Cs2NpB2O7 (space group C2/c) / hybrid DFT (HSE06) / theoretical min. direct gap: 3.84 eV